Calculated properties

We ran r2SCAN+rVV10 on PbFe4As10O22 (P-1) (-1% biaxial strain in the (001) plane) (remark: not the ground state) and found that its longest Pb–neighbour distance in the first coordination sphere is 2.919 Å. We ran r²SCAN on monoclinic Pb3Be3S2Se4 (Cm) ([010] axis strained uniaxially by +0.75%) and found that its longest Pb–neighbour distance in the first coordination sphere is 3.104 Å and its mean transverse normal strain is -0.173 %.